Calculated properties

formula  space group  functional  unit cell volume [Å³]  number of formula units Z
Fe5N  Pbam  DFT-r2SCAN  530.9  8